DFT results

Formula & Symmetry & Method & Remark & Result \\
\hline
CdAs2O6 & P-31m & PET-OMat-S (machine-learned potential) & - & unit cell volume (Z = 1) 104.7 Å³ \\
FeSi-type ruthenium monosilicide & P213 & LDA & - & volume of the unit cell (8 atoms) 102.0 Å³ \\
A-site-ordered perovskite YMn3Al4O12 & - & PBEsol & not the ground state & unit cell volume (Z = 2) 367.0 Å³ \\
Zn3Ge3P4F4 & Imm2 & SevenNet-0 (machine-learned potential) & doubtful: it relaxed to a cell whose proportions differ from the given one's by over 8% & volume of the unit cell 519.4 Å³; number of atoms in the cell 28 \\
NiSO & P4/nmm & PBEsol & - & cell volume V 74.98 Å³; number of atoms in the cell 6 \\
YMn6Ge6 & P6/mmm & r2SCAN & - & unit cell volume (13 atoms) 189.4 Å³ \\
potassium cobalt trifluoride (KCoF3) & P4/mmm & SevenNet-l3i5 (machine-learned potential) & - & conventional cell volume 68.61 Å³; number of formula units Z 1; volume per atom 13.72 Å³ \\
W5Mo2 & Fmmm & PBEsol & - & cell volume 436.5 Å³; number of formula units Z 4 \\
Na3BrI2 & Immm & MACE-MPA-0 (machine-learned potential) & - & unit cell volume (12 atoms) 389.0 Å³ \\
marcasite-type ruthenium diphosphide & Pnnm & HSE06 & - & unit cell volume (Z = 2) 85.62 Å³ \\
LiCu3Sn2 & P-3m1 & PBE & - & unit cell volume 223.7 Å³; number of atoms in the cell 12; volume per atom 18.64 Å³ \\
Dy2OS2 & Pnma & r2SCAN & - & unit cell volume 397.2 Å³; number of formula units Z 4; volume per atom 19.86 Å³ \\
niobium(V) oxide (Nb2O5) & C2 & r2SCAN & - & volume of the conventional unit cell 158.9 Å³; number of formula units Z 2; volume per atom 11.35 Å³ \\
CsS2 & I4/mmm & r2SCAN & - & volume of the conventional unit cell (Z = 2) 213.5 Å³ \\
CrPt3 & P63/mmc & r2SCAN & - & conventional cell volume 119.5 Å³; number of formula units Z 2 \\
Ag4PdNiSn2 & P-4m2 & MACE-MPA-0 (machine-learned potential) & doubtful: it relaxed to a cell whose proportions differ from the given one's by over 8% & cell volume (8 atoms) 143.1 Å³ \\
Cd5Zn3Se6Te2 & R3m & r2SCAN & - & conventional cell volume (hexagonal axes) 1343 Å³; number of atoms in the cell 48 \\
In2SnSe3 & P3m1 & r2SCAN+rVV10 & - & volume of the unit cell (6 atoms) 179.3 Å³ \\
silver gallium telluride (AgGaTe2) & C2 & BEEF-vdW & - & unit cell volume (Z = 2) 261.0 Å³ \\
Rb2CdPuSe4 & P2/m & r2SCAN+rVV10 & - & unit cell volume (8 atoms) 238.5 Å³ \\
Ti4AuGaC2 & P-6m2 & PBEsol & - & cell volume V (8 atoms) 107.3 Å³ \\
(SF2)(SOF2) & P1 & r2SCAN+D4 & - & cell volume V 118.0 Å³; number of atoms in the cell 7 \\
Y6Pd2LiHg3 & I4mm & PBEsol & - & cell volume 555.7 Å³; number of atoms in the cell 24 \\
Hf2ZrAlC4 & Pmmm & PBEsol & - & unit-cell volume (Z = 1) 95.00 Å³ \\
Ge2STe & P4/mmm & PBE & - & conventional cell volume 95.83 Å³; number of formula units Z 1 \\
AuScZn2 & Fm-3m & PET-MAD-S 1.6 (machine-learned potential) & - & unit cell volume 257.2 Å³; number of atoms in the cell 16 \\
In4P3As & R3m & r2SCAN & - & cell volume V (hexagonal axes) 634.1 Å³; number of formula units Z 3 \\
NaYW2O8 & C2/m & r2SCAN & - & volume of the conventional unit cell (48 atoms) 610.1 Å³ \\
Ba4PtAg2 & C2/m & r2SCAN+D3(BJ)-ATM & - & unit-cell volume (14 atoms) 546.8 Å³ \\
Sc2As & P4/nmm & r2SCAN & - & cell volume (6 atoms) 118.8 Å³ \\
Ca4La3YZn4 & Cm & r2SCAN & - & unit cell volume 721.6 Å³; number of formula units Z 2 \\
Bi6Sb2AsPO8Cl2 & P1 & MACE-MPA-0 (machine-learned potential) & - & volume of the unit cell 407.3 Å³; number of atoms in the cell 20 \\